Crystal & Space group & Functional & Result \\
\hline
orthorhombic ScNiRuIn & Pmmm & r²SCAN & distance to the convex hull 0.0 meV/atom; atomisation energy per atom 4.79 eV atom⁻¹; DOS at the Fermi level 0.19 per eV per atom; γ$_{bare}$ 1.76 mJ/(mol K²); density 8.47 g/cm^3 \\
orthorhombic BaAgBi$_3$ & Pmn2$_1$ & r²SCAN+rVV10 & distance to the convex hull 93 meV/atom; atomisation energy per atom 3.00 eV atom⁻¹; DOS at the Fermi level 0.43 per eV per atom; γ$_{bare}$ 5.10 mJ/(mol K²); density 8.88 g/cm^3; DFT+SOC formation energy -0.403 eV atom⁻¹ \\
monoclinic BaMg$_3$Ag & P2$_1$/m & r²SCAN & distance to the convex hull 59 meV/atom; atomisation energy per atom 2.11 eV atom⁻¹; DOS at the Fermi level 0.48 per eV per atom; γ$_{bare}$ 5.70 mJ/(mol K²); density 3.81 g/cm^3 \\
monoclinic Ca$_2$PdGa & P2$_1$/m & r²SCAN & distance to the convex hull 46 meV/atom; atomisation energy per atom 3.40 eV atom⁻¹; DOS at the Fermi level 0.50 per eV per atom; γ$_{bare}$ 4.68 mJ/(mol K²); density 4.20 g/cm^3 \\
orthorhombic Sr$_3$Al$_{11}$ & Immm & r²SCAN & distance to the convex hull 66 meV/atom; atomisation energy per atom 3.40 eV atom⁻¹; DOS at the Fermi level 0.38 per eV per atom; γ$_{bare}$ 12.6 mJ/(mol K²); density 3.05 g/cm^3 \\
CaSc3Se4 & Cmmm & r²SCAN & distance to the convex hull 60 meV/atom; atomisation energy per atom 4.93 eV atom⁻¹; DOS at the Fermi level 0.59 per eV per atom; γ$_{bare}$ 11.12 mJ/(mol K²); density 4.73 g/cm^3 \\
tetragonal Fe$_5$Rh$_2$Pt & I4/mmm & r²SCAN & distance to the convex hull 32 meV/atom; atomisation energy per atom 5.19 eV atom⁻¹; DOS at the Fermi level 0.75 per eV per atom; γ$_{bare}$ 14.16 mJ/(mol K²); density 10.68 g/cm^3; DFT+SOC formation energy -0.199 eV atom⁻¹ \\
tetragonal LaRh$_2$SnGe & P4/nmm & r²SCAN & distance to the convex hull 0.0 meV/atom; atomisation energy per atom 5.29 eV atom⁻¹; DOS at the Fermi level 0.58 per eV per atom; γ$_{bare}$ 6.85 mJ/(mol K²); density 8.90 g/cm^3; DFT+SOC formation energy -0.894 eV atom⁻¹ \\